First-principles data

- AuNbP<sub>2</sub> (space group R-3m): PET-MAD-S 1.6 (machine-learned potential) (remark: doubtful: it relaxed to a cell whose proportions differ from the given one's by over 8%) unit-cell volume (hexagonal axes, Z = 3) 203.6 Å³, volume per atom 16.96 Å³